Calculated properties

LaY(AsO$_4$)$_2$ (#82) by r²SCAN → conduction-band effective mass parallel to the ab plane 0.61 mₑ, electron m* (∥ c) 0.68 mₑ
beta-Li$_3$PO$_4$ (#31), substitutional Pm impurity at the Li site (Pm$_\text{Li}$), Wyckoff site 2a, (x, y, z) = (0, 0.16, 0), atomic chemical potentials minimizing the defect formation energy by r²SCAN with HSE06 band edges (remark: further charges may be stable) → formation energy ΔE$_f$ with the Fermi level at the center of the bandgap 2.62 eV